At the r²SCAN+rVV10 level, Al2Cl6Mg [R-3, #148] shows a cell volume V (hexagonal axes, Z = 3) of 702.5 Å³ and a volume per atom of 26.02 Å³. According to DFT (r2SCAN), Cu2Rh [Cm, #8] has a cell volume V of 149.2 Å³ and a number of formula units Z of 4. According to DFT (r2SCAN), Cu4SiTe4 [Pnma, #62] has a cell volume V (36 atoms) of 864.7 Å³ and a volume per atom of 24.02 Å³. According to DFT (r2SCAN), Ge2Pd3SiTi3 [P-62m, #189] has a cell volume V of 137.0 Å³ and a number of atoms in the cell of 9. According to DFT (r2SCAN), Co2Fe3Ga3 [R3m, #160] has a cell volume V (hexagonal axes) of 290.6 Å³ and a number of atoms in the cell of 24. At the DFT-PBEsol level, InPdPtZr [Imm2, #44] shows a cell volume V of 140.4 Å³ and a number of formula units Z of 2. At the BEEF-vdW level, As3Ga5NSb [R3m, #160] shows a cell volume V (hexagonal axes) of 687.7 Å³ and a number of formula units Z of 3. According to DFT (r2SCAN), Li4O22PoTa7 [R-3, #148] has a cell volume V (hexagonal axes, Z = 6) of 2505 Å³.